[r²SCAN+rVV10] amorphous Si92Zr8 oxynitride with 17% N (remark: a learned potential made the glass): volumetric mass density = 2.74 g/cm³
[r²SCAN] scheelite-type rubidium perrhenate: crystal density = 4.94 g/cm³, energy relative to the most stable decomposition products = -184 meV per atom [experiment: density 4.99 g/cm³ (H0_4)]